Calculated properties

* MgPtRuSn in Pmmm: r²SCAN mean Bader basin volume V_Bader of Mg 5.1 Å3, mean Bader basin volume V_Bader of Ru 19.9 Å3, mean Bader basin volume V_Bader of Pt 22.9 Å3, mean Bader basin volume V_Bader of Sn 16.2 Å3
* C7H4O2ClF in P-1: r2SCAN+rVV10 E_above_hull 231 meV/atom, E_coh per atom 5.20 eV/atom, crystallographic density Dx 1.84 g/cm^3
* PS4Sc, two-dimensional (2D) nanosheet: PBEsol E_vac − E_CBM 4.62 eV
* 9R perovskite BaO3Si: r²SCAN compression modulus 149 GPa
* Ba3Fe2HfO8 in P-3m1: r2SCAN+U shifted to the HSE06 gap direct absorption onset at α = 1 μm⁻¹ 4.29 eV, calculated absorption onset relative to the band gap 0.12 eV, direct absorption onset at α = 10 μm⁻¹ 4.84 eV, optical absorption coefficient for vertical transitions at a wavelength of 589 nm 0.00 per μm, theoretical maximum power conversion efficiency of a 0.5 μm thick solar cell from direct absorption 0.0 %
* AsCdGeP in I212121, CB electrons: r2SCAN+SOC (remark: The undoped crystal's own electrons and holes change the coefficient by 10 μV/K or more up to 10¹⁸ per cm³ at 900 K, and the second set's often at heavier doping and lower temperature too. Those values hang on the gap, and on giving electrons and holes the same relaxation time. r2SCAN usually makes a gap too narrow. HSE06 gives these bands a gap of 1.07 eV) peak thermoelectric power factor per relaxation time at 300 K for a thermopower magnitude of 100 μV/K or more 0.92 ×10¹⁰ W/(m K² s)
* Hg3Tl6SeS2 in C2/m: r2SCAN+rVV10 bulk resistivity times mean free path along the axis where the product is largest 53.8 ×10⁻¹⁶ Ω m²
* Ag4Se4Ti in I-42m: r2SCAN+rVV10 shifted to the HSE06 gap index of refraction at 589 nm for light polarized perpendicular to the c-axis 3.20, n (E ∥ c, λ = 589 nm) 3.19